Rb4BrClF2 [Imma] was studied in r2SCAN+rVV10 shifted to the HSE06 gap, where its refractive index at long wavelengths equals 1.55, its electronic permittivity equals 2.39, its refractive index at 589 nm equals 1.56, its birefringence at long wavelengths equals 0.004, its birefringence at 589 nm equals 0.004 and its Abbe number equals 52. Within r2SCAN shifted to the HSE06 gap + spin-orbit coupling, Li₃YBi₂S₆ [C2/m] is found to have a refractive index at long wavelengths of 2.90, an electronic permittivity of 8.38, a refractive index at 589 nm of 3.40, a birefringence at long wavelengths of 0.176, a birefringence at 589 nm of 0.341 and an onset of direct absorption at 1 per μm of 2.30 eV. Within r2SCAN shifted to the HSE06 gap, YNbN2 [P63/mmc] is found to have a refractive index at long wavelengths of 4.13, an electronic permittivity of 17.0, a refractive index at 589 nm of 4.45, a birefringence at long wavelengths of 0.546, a birefringence at 589 nm of 0.020 and an onset of direct absorption at 1 per μm of 0.78 eV. Within r2SCAN+U+rVV10 shifted to the HSE06 gap, Cs2KMoBr6 [Fm-3m] is found to have a refractive index at long wavelengths of 1.83, an electronic permittivity of 3.34, a refractive index at 589 nm of 1.88, a Abbe number of 22, an onset of direct absorption at 1 per μm of 4.24 eV and a theoretical onset above band gap of 0.78 eV. Within r2SCAN shifted to the HSE06 gap, K₂Ti₄O₉ [C2/m] is found to have a refractive index at long wavelengths of 2.01, an electronic permittivity of 4.03, a refractive index at 589 nm of 2.06, a birefringence at long wavelengths of 0.093, a birefringence at 589 nm of 0.097 and a Abbe number of 27. Fe2AlO4 [I-4m2] was studied in r2SCAN+U shifted to the HSE06 gap, where its refractive index at long wavelengths equals 3.85, its electronic permittivity equals 14.8, its refractive index at 589 nm equals 1.73, its onset of direct absorption at 1 per μm equals 0.54 eV, its theoretical onset above band gap equals 0.00 eV and its onset of direct absorption at 10 per μm equals 0.57 eV. Within r2SCAN+U shifted to the HSE06 gap, CeH₂CP₂O₆ [C2/m] is found to have a refractive index at long wavelengths of 1.88, an electronic permittivity of 3.53, a refractive index at 589 nm of 1.96, a birefringence at long wavelengths of 0.106, a birefringence at 589 nm of 0.130 and a Abbe number of 11. BaLaBi₂Se₆ [P2₁/c] was studied in r2SCAN shifted to the HSE06 gap + spin-orbit coupling, where its refractive index at long wavelengths equals 3.57, its electronic permittivity equals 12.7, its refractive index at 589 nm equals 4.40, its birefringence at long wavelengths equals 0.597, its birefringence at 589 nm equals 1.356 and its onset of direct absorption at 1 per μm equals 1.12 eV. BaCaMgF₆ [P3̄1c] was studied in r2SCAN shifted to the HSE06 gap, where its refractive index at long wavelengths equals 1.41, its electronic permittivity equals 2.00, its refractive index at 589 nm equals 1.42, its birefringence at long wavelengths equals 0.008, its birefringence at 589 nm equals 0.008 and its Abbe number equals 99. Within r2SCAN+U shifted to the HSE06 gap, Rb₃Co(NO₃)Cl₄ [Pnma] is found to have a refractive index at long wavelengths of 1.58, an electronic permittivity of 2.51, a refractive index at 589 nm of 1.60, a birefringence at long wavelengths of 0.062, a birefringence at 589 nm of 0.067 and a Abbe number of 46. Fr2AgBi [Cmcm] was studied in r2SCAN shifted to the HSE06 gap + spin-orbit coupling, where its refractive index at long wavelengths equals 2.92, its electronic permittivity equals 8.50, its refractive index at 589 nm equals 3.51, its birefringence at long wavelengths equals 0.386, its birefringence at 589 nm equals 1.317 and its onset of direct absorption at 1 per μm equals 1.24 eV. Within r2SCAN+rVV10 shifted to the HSE06 gap, Cd₃(TeO₃)₂Br₂ [C2/m] is found to have a refractive index at long wavelengths of 2.00, an electronic permittivity of 4.01, a refractive index at 589 nm of 2.06, a birefringence at long wavelengths of 0.090, a birefringence at 589 nm of 0.097 and a Abbe number of 23. Within r2SCAN+rVV10 shifted to the HSE06 gap, K2CaGeCl6 [R3] is found to have a refractive index at long wavelengths of 1.79, an electronic permittivity of 3.20, a refractive index at 589 nm of 1.83, a birefringence at long wavelengths of 0.019, a birefringence at 589 nm of 0.020 and a Abbe number of 25. Mn₂SCl₂ [P3̄m1] was studied in r2SCAN+rVV10 shifted to the HSE06 gap, where its refractive index at long wavelengths equals 2.09, its electronic permittivity equals 4.35, its refractive index at 589 nm equals 2.15, its birefringence at long wavelengths equals 0.064, its birefringence at 589 nm equals 0.077 and its Abbe number equals 24. Within r2SCAN+U shifted to the HSE06 gap, CaMn₂O₄ [Fddd] is found to have a refractive index at long wavelengths of 2.04, an electronic permittivity of 4.16, a refractive index at 589 nm of 2.10, a birefringence at long wavelengths of 0.317, a birefringence at 589 nm of 0.353 and a Abbe number of 25. When CaMn2O4 (marokite, Pbcm) is measured, the refractive index is 2.42 (at 589 nm, middle principal value, approximate). BiCrBr₆ [C2] was studied in r2SCAN+U+rVV10 shifted to the HSE06 gap, where its refractive index at long wavelengths equals 2.20, its electronic permittivity equals 4.83, its refractive index at 589 nm equals 2.33, its birefringence at long wavelengths equals 0.092, its birefringence at 589 nm equals 0.107 and its onset of direct absorption at 1 per μm equals 2.82 eV. SrCePuN₃ [P2₁/m] was studied in r2SCAN shifted to the HSE06 gap, where its refractive index at long wavelengths equals 3.69, its electronic permittivity equals 13.6, its refractive index at 589 nm equals 2.66, its birefringence at long wavelengths equals 0.979, its birefringence at 589 nm equals 0.534 and its onset of direct absorption at 1 per μm equals 0.94 eV. KNp₃O₉ [Pm] was studied in r2SCAN shifted to the HSE06 gap, where its refractive index at long wavelengths equals 2.08, its electronic permittivity equals 4.34, its refractive index at 589 nm equals 2.18, its birefringence at long wavelengths equals 0.123, its birefringence at 589 nm equals 0.146 and its onset of direct absorption at 1 per μm equals 2.71 eV. MnSO₃ [R3̄] was studied in r2SCAN+U shifted to the HSE06 gap, where its refractive index at long wavelengths equals 1.78, its electronic permittivity equals 3.18, its refractive index at 589 nm equals 1.81, its birefringence at long wavelengths equals 0.005, its birefringence at 589 nm equals 0.005 and its Abbe number equals 43. Within r2SCAN+rVV10 shifted to the HSE06 gap, Tl3Sm2TmSe6 [C2/m] is found to have a refractive index at long wavelengths of 2.74, an electronic permittivity of 7.53, a refractive index at 589 nm of 3.01, a birefringence at long wavelengths of 0.076, a birefringence at 589 nm of 0.098 and an onset of direct absorption at 1 per μm of 2.75 eV. Ni₂Mn₃Fe(PO₄)₆ [P1] was studied in r2SCAN+U shifted to the HSE06 gap, where its refractive index at long wavelengths equals 1.95, its electronic permittivity equals 3.79, its refractive index at 589 nm equals 2.14, its birefringence at long wavelengths equals 0.059, its birefringence at 589 nm equals 0.178 and its onset of direct absorption at 1 per μm equals 2.20 eV. Within r2SCAN+rVV10 shifted to the HSE06 gap, BaCdP [C2/m] is found to have a refractive index at long wavelengths of 3.19, an electronic permittivity of 10.2, a refractive index at 589 nm of 4.12, a birefringence at long wavelengths of 0.214, a birefringence at 589 nm of 0.716 and an onset of direct absorption at 1 per μm of 1.16 eV. LaAlTeO₆ [P3̄1c] was studied in r2SCAN shifted to the HSE06 gap, where its refractive index at long wavelengths equals 1.83, its electronic permittivity equals 3.37, its refractive index at 589 nm equals 1.86, its birefringence at long wavelengths equals 0.007, its birefringence at 589 nm equals 0.008 and its Abbe number equals 50. Within r2SCAN+rVV10 shifted to the HSE06 gap, SrIn₂UCl₈ [Pmmm] is found to have a refractive index at long wavelengths of 2.06, an electronic permittivity of 4.24, a refractive index at 589 nm of 2.04, a birefringence at long wavelengths of 0.085, a birefringence at 589 nm of 0.423 and an onset of direct absorption at 1 per μm of 1.52 eV. Rb₂Yb₂BiP [P4mm] was studied in r2SCAN+rVV10 shifted to the HSE06 gap, where its refractive index at long wavelengths equals 2.69, its electronic permittivity equals 7.24, its refractive index at 589 nm equals 2.55, its birefringence at long wavelengths equals 0.100, its birefringence at 589 nm equals 0.155 and its onset of direct absorption at 1 per μm equals 1.39 eV. Within r2SCAN+rVV10 shifted to the HSE06 gap, LiAgH₂F₈ [P1̄] is found to have a refractive index at long wavelengths of 1.81, an electronic permittivity of 3.28, a refractive index at 589 nm of 1.90, a birefringence at long wavelengths of 0.098, a birefringence at 589 nm of 0.108 and a Abbe number of 12. Within r2SCAN shifted to the HSE06 gap, Ga₃Am(BO₃)₄ [C2] is found to have a refractive index at long wavelengths of 1.75, an electronic permittivity of 3.08, a refractive index at 589 nm of 1.77, a birefringence at long wavelengths of 0.063, a birefringence at 589 nm of 0.066 and a Abbe number of 64. Within r2SCAN+U+rVV10 shifted to the HSE06 gap, ordered Cs₀.₅Na₀.₅FeI₄ [P3̄] is found to have a refractive index at long wavelengths of 2.09, an electronic permittivity of 4.39, a refractive index at 589 nm of 2.37, a birefringence at long wavelengths of 0.013, a birefringence at 589 nm of 0.014 and an onset of direct absorption at 1 per μm of 2.42 eV. Within r2SCAN shifted to the HSE06 gap, Tl₂Ta₂(HP₅O₁₆)(PO₄)₂ [P2₁/m] is found to have a refractive index at long wavelengths of 1.74, an electronic permittivity of 3.02, a refractive index at 589 nm of 1.77, a birefringence at long wavelengths of 0.021, a birefringence at 589 nm of 0.024 and a Abbe number of 33. Within r2SCAN+rVV10 shifted to the HSE06 gap, thiourea (CH4N2S) [Pnma] is found to have a refractive index at long wavelengths of 1.81, an electronic permittivity of 3.28, a refractive index at 589 nm of 1.86, a birefringence at long wavelengths of 0.220, a birefringence at 589 nm of 0.248 and a Abbe number of 24. Within r2SCAN shifted to the HSE06 gap, Sr2CrO5 [C2/m] is found to have a refractive index at long wavelengths of 2.02, an electronic permittivity of 4.08, a refractive index at 589 nm of 2.23, a birefringence at long wavelengths of 0.058, a birefringence at 589 nm of 0.095 and an onset of direct absorption at 1 per μm of 2.17 eV. Within r2SCAN shifted to the HSE06 gap + spin-orbit coupling, HgZn₂Te₃ [Cc] is found to have a refractive index at long wavelengths of 2.96, an electronic permittivity of 8.77, a refractive index at 589 nm of 3.37, a birefringence at long wavelengths of 0.038, a birefringence at 589 nm of 0.060 and an onset of direct absorption at 1 per μm of 1.18 eV.